Simulation summary

Q: What does HSE give for FeSbO4 in Cmmm, no. 65?
A: The modulus of elasticity (HSE06) is 271 GPa, the G-modulus is 105.9 GPa and the Heyd–Scuseria–Ernzerhof (HSE06) bulk modulus B is 205 GPa.

Task: estimate the r²SCAN result for Ti3Re in Fm-3m, no. 225.
Answer: maximum magnetic moment on an individual atom 1.08 Bohr magnetons, volume magnetization μ_0M 0.46 T, abs((N_↑ − N_↓)/(N_↑ + N_↓)) at E_F 19 % and lowest energy among non-FM spin configurations, referenced to FM 38 meV per magnetic atom

Q: What does GGA-PBEsol give for Nb8Cu2AlIn in P422, no. 89?
A: The B_0 is 173 GPa.

Q: What does HSE give for CaMgSi2P4 in I-4?
A: The calculated E_g is 2.00 eV.

Task: estimate the r²SCAN result for Ag2MgGeTe4 in I-4, no. 82.
Answer: G-modulus 14 GPa and elastic modulus (E) 37 GPa

Task: estimate the r²SCAN shifted to the HSE06 gap result for Cs3Ag(PO4)2 in C2/m, no. 12.
Answer: index of refraction at 49° to the a-axis for a wavelength of 589 nm 1.76, index of refraction at 589 nm for light polarized 41° from the c-axis 1.71 and n (E ∥ b, λ = 589 nm) 3.58

Task: estimate the r²SCAN+rVV10 result for AgIn3Sb2Te2 in P-4m2, no. 115 (T = 300 K).
Answer: frequency at 50% cumulative lattice thermal conductivity 29 1/cm and frequency at 90% cumulative lattice thermal conductivity 68 1/cm

Task: estimate the r²SCAN result for Ti2MoSn in P4/mmm, no. 123.
Answer: plasma frequency ω_p 3.34 eV, root mean square (RMS) electron velocity on the Fermi surface 3.60 ×10⁵ m/s, resistivity–mean free path product (ρλ) 17.6 ×10⁻¹⁶ Ω m², smallest intraband plasma frequency 3.17 eV, ω_p,max 3.65 eV and best-axis ρλ 14.2 ×10⁻¹⁶ Ω m²

Q: What does r²SCAN give for YbGa4 in C2/m, no. 12?
A: The u_rms(Yb) along a at 298 K is 0.127 Å, the u_rms(Yb) along b at 298 K is 0.128 Å, the rms vibrational amplitude of ytterbium in the c direction at 298 K is 0.131 Å, the u_rms(Ga) along a at 298 K is 0.125 Å, the u_rms(Ga) along b at 298 K is 0.122 Å and the rms vibrational amplitude of gallium in the c direction at 298 K is 0.108 Å.

Task: estimate the r²SCAN with HSE06 band edges result for a native O interstitial in AuAsO4 in C2/c, no. 15 (remark: further charges may be stable).
Answer: no-phonon line energy for electron trapping by the defect in charge state +1 2.69 eV, relaxation energy for electron capture in charge state +1 1.81 eV, PL band maximum ħω_max for radiative capture of a CBM electron in charge state +1 0.88 eV and PL FWHM (300 K, electron capture, initial charge +1) 0.76 eV

Task: estimate the r²SCAN result for tin-119 Mössbauer spectra of Sc4GaSnC2 in P-6m2, no. 187.
Answer: tin isomer shift referenced to SnO2 or CaSnO3 2.25 mm/s, Sn Mössbauer ΔE_Q 3.22 mm/s, electric field gradient V_zz at Sn -38.8 ×10²¹ V/m² and asymmetry parameter of the electric field gradient at Sn 0.00

Q: What does HSE06 + SOC give for CB electrons in Sr4GaTaO8 in Cmmm, no. 65?
A: The thermopower at 300 K for a doping level of 1e+18 cm⁻³ is -539 uV/K, the thermopower at 300 K for a doping level of 1e+19 cm⁻³ is -343 uV/K, the thermopower at 300 K for a doping level of 1e+20 cm⁻³ is -160 uV/K and the thermopower at 300 K for a doping level of 1e+21 cm⁻³ is -62 uV/K.

Task: estimate the r²SCAN result for Sr2Ag3GaAl4 in P-4m2, no. 115.
Answer: worst-axis resistivity scaling figure of merit ρ_0 × λ 24.8 ×10⁻¹⁶ Ω m²

Q: What does r²SCAN give for Ni5SbAs in P4/mmm, no. 123?
A: The ħω_p (intraband, unscreened) is 4.38 eV, the smallest principal value of unscreened ħω_p is 4.18 eV, the lowest-energy plasmon is 17.57 eV, the Q_LSP (−ε′/ε″) at 633 nm is 0.12, the opaque-surface solar absorptance α_sol is 42 % and the T_vis of a 10 nm film is 30 %.

Task: estimate the r²SCAN result for CsAgBiF6 in P1, no. 1.
Answer: effective hole mass 9° away from the [011] direction 16 m_0

Task: estimate the r²SCAN+rVV10 result for rhombohedral MnTiO3 (01-12) with an orthorhombic InGaN2 (010) [wurtzite (10-10)] overlayer.
Answer: work of interfacial separation 1.41 J/m^2, shortest nearest-neighbour distance across the interface 1.88 Å and interface dipole Δ 0.24 eV

Task: estimate the vdW-DF-C09 result for stannite Cu2CdSiTe4 in I-42m.
Answer: E_form 0.01 eV per atom

Task: estimate the r²SCAN with HSE06 band edges result for N replacing O in Sr2GaNbO6 in I4/m, no. 87 (Wyckoff 4e, fractional coordinates (0, 0, 0.25), defect formation energy minimized over allowed chemical potentials).
Answer: defect formation energy of the +1 charge state for E_F at the valence band edge 1.15 eV, defect formation energy of the 0 charge state for E_F at the valence band edge 2.54 eV and defect formation energy of the -1 charge state for E_F at the valence band edge 4.16 eV

Task: estimate the r²SCAN result for NbI2Br2 in Immm, no. 71.
Answer: r2SCAN E_g w/o SOC 1.05 eV

Q: What does HSE give for Gd3Lu13O24 in C2, no. 5?
A: The calculated minimum direct band gap is 5.23 eV.

Q: What does r²SCAN give for the (100) surface of monoclinic CoSb2 in P21/c (no spin)?
A: The work function φ is 4.63 eV.

Q: What does r²SCAN give for W5Mo6Cr in Immm, no. 71?
A: The W 5d PDOS at E_F (states/eV/W atom) is 0.34, the Mo 4d PDOS at E_F (states/eV/Mo atom) is 0.52 and the Cr 3d PDOS at E_F (states/eV/Cr atom) is 0.66.

Task: estimate the HSE result for a missing N atom in Ga7BN8 in Cm, no. 8 (4b site (0.08, 0.28, 0.53)) (remark: further charges may be stable).
Answer: PL FWHM (300 K, electron capture, initial charge +2) 0.60 eV

Task: estimate the r²SCAN result for Ca2RuIrGaSi in Pmm2, no. 25.
Answer: atomic volume 20.6 Å3/atom

Task: estimate the r²SCAN result for LiUO2(BO3) in P21/c, no. 14.
Answer: centroid of the Li-projected phonon DOS 351 1/cm, centroid of the U-projected phonon DOS 151 1/cm, centroid of the B-projected phonon DOS 879 1/cm and centroid of the O-projected phonon DOS 449 1/cm

Task: estimate the r²SCAN result for LaRhGe2 in Cmcm, no. 63.
Answer: 11 component of the elastic stiffness tensor in Voigt notation 158 GPa, 12 component of the elastic stiffness tensor in Voigt notation 74.2 GPa, 13 component of the elastic stiffness tensor in Voigt notation 63.5 GPa, 22 component of the elastic stiffness tensor in Voigt notation 186 GPa, 23 component of the elastic stiffness tensor in Voigt notation 91.9 GPa and 33 component of the elastic stiffness tensor in Voigt notation 168 GPa

Task: estimate the r²SCAN+rVV10 result for non-crystalline Al24B16O60 (remark: a learned potential made the glass).
Answer: mean Z*_Al 2.77 e, mean Z*_B 2.19 e and mean Z*_O -1.69 e

Q: What does r²SCAN give for Ca2PbO3 in P-3m1?
A: The softest optical mode frequency at q = 0 (negative if unstable) is 34.82 1/cm.

Q: What does r²SCAN give for Ba3Sn4Ge2 in C2/m, no. 12?
A: The atomic volume is 33.3 Å3/atom.

Task: estimate the r²SCAN result for HfNi2B4 in Immm.
Answer: electric field gradient V_zz at Hf -12.5 ×10²¹ V/m², asymmetry parameter of the electric field gradient at Hf 0.56, unsigned quadrupole coupling constant (QCC) of Hf 1021 MHz, highest ν_NQR(Hf) 212 MHz, electric field gradient V_zz at Ni 2.73 ×10²¹ V/m² and asymmetry parameter of the electric field gradient at Ni 0.69

Task: estimate the r²SCAN with HSE06 band edges result for a Zn-on-Cu antisite in CuZn2AlSe4 in I-42m, no. 121 (in the growth limit that most favours this defect).
Answer: defect formation energy of the +1 charge state for E_F at the valence band edge -0.67 eV, defect formation energy of the 0 charge state for E_F at the valence band edge 1.55 eV and defect formation energy of the -1 charge state for E_F at the valence band edge 4.37 eV

Q: What does r²SCAN give for Pt3Ga7 in Im-3m, no. 229?
A: The pressure dependence ∂ν_i/∂P of the highest-frequency vibration is 3.9 cm-1/GPa, the −∂ln ν/∂ln V for the topmost phonon mode is 2.11, the minimum phonon Gruneisen parameter with a low-frequency cutoff of 50 cm-1 is -0.6 and the bulk modulus of elasticity is 128 GPa.